First-principles data

Sr3(AsO4)2 (R-3m)
functional: G0W0 from r²SCAN (with r²SCAN's spin-orbit coupling added)
calculated least direct gap by G0W0 with spin-orbit coupling: 7.38 eV
calculated excess of the least direct gap over the band gap by G0W0 with spin-orbit coupling: 0.06 eV

monoclinic BiO$_2$ (C2/c, no. 15)
functional: G0W0 from r²SCAN (with r²SCAN's spin-orbit coupling added)
calculated least direct gap by G0W0 with spin-orbit coupling: 2.62 eV
calculated excess of the least direct gap over the band gap by G0W0 with spin-orbit coupling: 0.10 eV

Rb3LuNb2O8 (P-3m1)
functional: G0W0 from r²SCAN (with r²SCAN's spin-orbit coupling added)
calculated least direct gap by G0W0 with spin-orbit coupling: 6.88 eV
calculated excess of the least direct gap over the band gap by G0W0 with spin-orbit coupling: 0.05 eV

rhombohedral NbNaN$_2$ (R$\bar{3}$m, no. 166)
functional: G0W0 from r²SCAN (with r²SCAN's spin-orbit coupling added)
calculated least direct gap by G0W0 with spin-orbit coupling: 2.06 eV
calculated excess of the least direct gap over the band gap by G0W0 with spin-orbit coupling: 0.26 eV

Ca3Ti2O7 (Cmc21)
functional: G0W0 from r²SCAN
calculated least direct gap by G0W0 with spin-orbit coupling: 4.52 eV
calculated excess of the least direct gap over the band gap by G0W0 with spin-orbit coupling: 0.06 eV

orthorhombic ZnCd$_3$S$_4$ (Pmn2$_1$, no. 31)
functional: G0W0 from r²SCAN (with r²SCAN's spin-orbit coupling added)
calculated least direct gap by G0W0 with spin-orbit coupling: 2.69 eV
calculated excess of the least direct gap over the band gap by G0W0 with spin-orbit coupling: 0.00 eV

trigonal Y$_2$Se$_3$ (P$\bar{3}$m1, no. 164)
functional: G0W0 from r²SCAN (with r²SCAN's spin-orbit coupling added)
calculated least direct gap by G0W0 with spin-orbit coupling: 3.63 eV
calculated excess of the least direct gap over the band gap by G0W0 with spin-orbit coupling: 0.74 eV